Computed values

compound  space group  system  method  remark  calculated Eg [eV]  experiment
Ac2TiVO6  P21/c  -  HSE06  -  1.57  -
NiRh4Zn  C2/m  -  HSE06  -  0.00  -
AsNO  I212121  on the lattice of PNO  HSE06  -  4.26  -
NaInO2 (sodium indate)  R-3m, No. 166  -  HSEsol  -  3.44  band gap 3.9 eV (powder)
GaCmO3  Pnma, No. 62  -  HSE06  -  4.88  -
Mn2Ta2CSi2  I4/mmm  -  HSEsol  -  0.00  -
SrW0.35Mo0.65O4  I4_1/a, No. 88  substitutionally disordered alloy  HSE06  -  5.34  -
Ti2Co2Pd  P4/mbm  (100) surface, 6.7 Å film  r²SCAN  -  0.00  -
Ge2InGaBi2Se2  P3m1, No. 156  (2,2) superlattice  PBEsol+D3  doubtful: the result may owe much to the strain of another method's geometry  0.34  -
Ca3LaMn2Ir2O12  P1, No. 1  -  HSE06  -  0.11  -
Bi4Se4I3Cl  Pm  -  PBEsol  -  1.34  -
CH3O7PrS  P4_3, No. 78  -  HSE06  4f levels left out  6.44  -
Na2Ti6O13 (sodium hexatitanate)  C2/m, No. 12  -  PBE0  -  5.47  band gap 3.5 eV (powder)
Sc-Zr compound Sc3Zr  P4/mmm, No. 123  (110) surface plane, 6.8 Å slab  HSE06  -  0.00  -
HoAgTe2 (holmium silver telluride)  P-42_1m, No. 113  -  r2SCAN+rVV10  4f levels left out  1.05  -
Ag2FeF8 (silver iron fluoride)  P-3m1, No. 164  -  HSE06  -  0.00  -
Nb-Ru-Ni-Cu compound NbRuNiCu  P-1, No. 2  -  r2SCAN+rVV10  -  0.00  -
Na2AcYS4 (sodium actinium yttrium sulfide)  P2/m, No. 10  pressurized to 4.5 GPa  PBEsol  -  2.08  -
TiCo2Cu  Fm-3m  -  r²SCAN  -  0.00  -
As2S2Se  R-3m, No. 166  in the unit cell of Sc2S2Se  r2SCAN+D3(BJ)  -  0.66  unstrained As2S2Se (amorphous): optical gap 2.1 eV
Sr-Ca-Zn-Sn compound SrCaZnSn  F-43m, No. 216  -  HSE06  -  0.20  -
MnCmGe2O7  Cmme, No. 67  -  HSE06  -  3.29  -
CoRe2O8·4H2O  P-1  -  HSE06  -  3.94  -
C24H8  Cmc2_1, No. 36  -  HSE06  -  1.65  -